1. Mg₂Pb (Fm3̄m, No. 225): revPBE+D3 B0 42 GPa [observed: bulk modulus = 38.6 GPa (Voigt average from measured stiffnesses)]